Computed values

crystal  space group  case  method  remark  result
Sc2SbN  P4/nmm  -  r²SCAN  -  unscreened plasma energy of free electrons 1.61 eV; least unscreened plasma energy over polarisations 1.54 eV; lowest plasmon 14.87 eV; sunlight absorbed by an opaque piece 59 %; daylight through a 10 nm film 34 %; width of hyperbolic range 0.00 eV
Ca₆InSi₂  Immm, orthorhombic  -  r²SCAN  -  mean Bader basin volume (Ca) 18.0 Å³; mean Bader basin volume (In) 63.2 Å³; mean Bader basin volume (Si) 42.5 Å³
Ag₂BaSSe₃Si  P1, triclinic  -  r²SCAN+rVV10  -  formation energy -0.95 eV/atom
GaLaMg  P-62m, hexagonal  -  r²SCAN  -  resistivity times mean free path along worst axis 182 ×10⁻¹⁶ Ω m²
Ca3Zr2SnN6  C2/m  -  r²SCAN  -  bulk over shear modulus 1.45; longitudinal sound speed 7.79 km/s; transverse sound speed 4.67 km/s; mean sound speed 5.16 km/s; Debye temperature 650 K; minimum lattice thermal conductivity 1.7 W/(m K)
CaF₆Ti  Fm-3m, cubic  -  GW (G0W0 from r²SCAN)  -  quasiparticle weight at valence top 0.77; quasiparticle weight at conduction bottom 0.78
Ca₃Ge₄Ni₂  C2/m, monoclinic  -  r²SCAN  -  bulk modulus 68 GPa
Ba₃Fe₂O₉Rh  P-3m1, trigonal  -  r²SCAN+U  -  formation energy -2.13 eV/atom
Ba₂O₆RuSc  Fm-3m, cubic  -  GGA-PBEsol  not the ground state  formation energy -2.58 eV/atom
AgGa₃Y₂  P3m1, trigonal  -  r²SCAN  -  mean interband ε2 from 800 to 2500 nm 24
C₈H₈N₄O₂  P-1, triclinic  -  r²SCAN+SOC  -  valence spin splitting 0.00 meV; valence spin splitting coefficient α 0.00 eV Å; conduction spin splitting 0.00 meV; conduction spin splitting coefficient α 0.00 eV Å
B₂HfMn₄  Cmmm, orthorhombic  -  r²SCAN  -  shear modulus 126 GPa; Young's modulus 297 GPa; Poisson ratio 0.18; density 8.72 g/cm³; hydrostatic bulk modulus 155 GPa; universal anisotropy index 0.59
O₂SrZn  P3₁21, trigonal  -  r²SCAN  -  electron Frohlich coupling 2.41; electron polaron binding 106 meV; electron polaron mass 0.61 m_e; hole Frohlich coupling 7.76; mean longitudinal polar phonon 43 meV
BBa₄Mn₃O₁₀  Amm2, orthorhombic  -  r²SCAN+U  -  electron density of states mass 1.5 m_e; effective density of conduction states at 300 K 4.6e+19 per cm³; distance to the next conduction band of its spin 0.33 eV; hole mass 4.9 m_e; hole density of states mass 7.4 m_e; effective density of valence states at 300 K 5.1e+20 per cm³
Fe₄Hf₅In  P4/mmm, tetragonal  -  r²SCAN  -  field gradient Vzz (In) -3.72 ×10²¹ V/m²; field gradient's asymmetry (In) 0.14; quadrupole coupling size (In) 69.4 MHz; highest NQR line (In) 11.6 MHz
Ba₃Ca₂S₆Sr  Cm, monoclinic  -  GGA-PBEsol  -  mean electronic relative permittivity 5.127; long-wavelength refractive index (mean over directions) 2.264
BaSb₃Sr  Pnna, orthorhombic  -  r²SCAN+rVV10  -  resistivity times mean free path along worst axis 105 ×10⁻¹⁶ Ω m²
delafossite CuEuO₂  -  -  r²SCAN+U  -  field gradient Vzz (Cu) -11.2 ×10²¹ V/m²; field gradient's asymmetry (Cu) 0.00; quadrupole coupling size (Cu) 59.5 MHz; highest NQR line (Cu) 29.8 MHz; field gradient Vzz (O) 5.08 ×10²¹ V/m²; field gradient's asymmetry (O) 0.00
La₃N₃O₂Si  Fmm2, orthorhombic  -  r²SCAN  -  electron density of states mass 2.0 m_e; effective density of conduction states at 300 K 7.1e+19 per cm³; distance to the next conduction band 0.60 eV; hole mass 1.0 m_e; hole density of states mass 1.2 m_e; effective density of valence states at 300 K 3.3e+19 per cm³
CaNi6As4  P-6m2  -  r²SCAN  -  field gradient Vzz (Ca) -1.67 ×10²¹ V/m²; field gradient's asymmetry (Ca) 0.00; quadrupole coupling size (Ca) 1.65 MHz; highest NQR line (Ca) 0.353 MHz
CoMn₃Th₂  P6₃/mmc, hexagonal  -  r²SCAN  -  magnetic moment 0.00 μB/atom
Ni₂O₈Sn₃  R-3m, rhombohedral  start: HSE06  spin-polarised G0W0 from HSE06  -  margin from the conduction edge up to the lowest empty d level by G0W0 from HSE06 1.13 eV
ScFe6Ge4  R-3m  spins parallel  LDA+SOC  -  magnetic moment 0.81 μB/atom
Ba₂Ge₂In  P4/mbm, tetragonal  -  r²SCAN  -  mean Bader charge (Ba) 1.15 e; mean Bader charge (In) -0.34 e; mean Bader charge (Ge) -0.98 e